First-principles data

Compound  Space group  Theory  E_form [eV atom⁻¹]
Cu2SiSe3  Cc  r²SCANh  -0.41